DFT results

| Compound | Symmetry | Method | Result |
|---|---|---|---|
| LiNaPuS3 | No. 11 | r²SCAN | ΔE_hull 32 meV/atom; cohesive energy 4.11 eV per atom; density ρ 4.73 g/cm3 |
| Ni3Pt4Ti2 | No. 12 | r²SCAN | density of states at the Fermi level 0.75 per eV per atom |